Simulation summary

At the r2SCAN level, Cs2AgRhCl6 (Fm-3m) (remark: without LO-TO splitting) shows a highest phonon wavenumber at q = 0 (without LO–TO splitting) of 296 cm⁻¹.

At the r2SCAN level, Na3Cm2(BO3)3 (Amm2) shows an E_above_hull of 0.0 meV per atom, an E$_{coh}$ of 6.02 eV per atom, a density ρ of 6.11 g cm⁻³, a total magnetic moment of 0.00 μB per formula unit and a formation energy with SOC of -2.777 eV per atom.